PBE+D3(BJ) predicts that AlB3As4 (space group #44) has a unit-cell volume of 304.5 Å³ and a number of formula units Z of 2.

DFT-LDA gives Sn2PAs (space group #160) a unit-cell volume (hexagonal axes) of 359.6 Å³, a number of formula units Z of 3 and a volume per atom of 29.96 Å³.

GGA-PBEsol gives AgBi2Se3Cl (space group #11) a unit-cell volume (Z = 2) of 347.6 Å³.

r2SCAN+rVV10 predicts that KVO3 (space group Pma2) has a unit-cell volume of 156.0 Å³ and a number of formula units Z of 2.

MACE-MPA-0 (machine-learned potential) predicts that SnGe7 (space group R3m) has a unit-cell volume (hexagonal axes, 24 atoms) of 594.2 Å³ and a volume per atom of 24.76 Å³.

GGA-PBEsol predicts that MgCdZn6O8 (space group #8) has a unit-cell volume of 395.1 Å³, a number of formula units Z of 2 and a volume per atom of 12.35 Å³.

HSE06 hybrid DFT predicts that Lu2AuCu (space group Pmc21) has a unit-cell volume (8 atoms) of 175.2 Å³.

r2SCAN+D3(BJ) gives HfTi2S6 (space group #148) a unit-cell volume (hexagonal axes, 27 atoms) of 544.5 Å³ and a volume per atom of 20.16 Å³.

r2SCAN+U gives CuFe(PO4)2 (space group R3) a unit-cell volume (hexagonal axes, 108 atoms) of 1268 Å³.

GGA-PBEsol predicts that AgZnVO4 (space group #82) has a unit-cell volume of 209.2 Å³ and a number of atoms in the cell of 14.

r2SCAN meta-GGA predicts that TmY15O24 (space group #5) has a unit-cell volume (80 atoms) of 1190 Å³ and a volume per atom of 14.87 Å³.

SevenNet-l3i5 (machine-learned potential) gives Ba2IrNiCd4 (space group Amm2) a unit-cell volume of 423.2 Å³, a number of formula units Z of 2 and a volume per atom of 26.45 Å³.

PET-OMat-S (machine-learned potential) gives VGeO4 (space group #109) a unit-cell volume of 240.3 Å³, a number of formula units Z of 4 and a volume per atom of 10.01 Å³.

r2SCAN+rVV10 gives Mo2RhNi (space group #123) a unit-cell volume of 54.50 Å³ and a number of atoms in the cell of 4.

GGA-PBE gives LiTaO3 (space group Cmcm) a unit-cell volume of 290.8 Å³ and a number of atoms in the cell of 20.

rSCAN gives tetragonal ZrAl3 a unit-cell volume of 275.6 Å³, a number of atoms in the cell of 16 and a volume per atom of 17.22 Å³.

r2SCAN meta-GGA predicts that RuIr (space group P3m1) has a unit-cell volume of 83.20 Å³ and a number of formula units Z of 3.

GFN1-xTB (tight binding) predicts that SiC (space group Cm) (remark: doubtful: it relaxed to a cell whose proportions differ from the given one's by over 8%) has a unit-cell volume of 187.9 Å³, a number of atoms in the cell of 16 and a volume per atom of 11.74 Å³.

SevenNet-0 (machine-learned potential) gives Sr6Ag3AlSn2 (space group #5) a unit-cell volume (Z = 2) of 825.9 Å³.

mBEEF predicts that SrPt2Hg3 (space group P6/mmm) has a unit-cell volume (6 atoms) of 134.7 Å³.

PET-MAD-S 1.6 (machine-learned potential) predicts that LuYTl2Te3S (space group #6) has a unit-cell volume of 259.3 Å³, a number of formula units Z of 1 and a volume per atom of 32.41 Å³.

r2SCAN meta-GGA predicts that MnCo2Pb3 (space group #65) has a unit-cell volume of 250.7 Å³, a number of atoms in the cell of 12 and a volume per atom of 20.89 Å³.

r2SCAN meta-GGA gives Ca3ScRh8 (space group #160) a unit-cell volume (hexagonal axes) of 619.2 Å³ and a number of atoms in the cell of 36.

GGA-PBEsol predicts that Li9Y (space group #166) has a unit-cell volume (hexagonal axes, 30 atoms) of 666.3 Å³.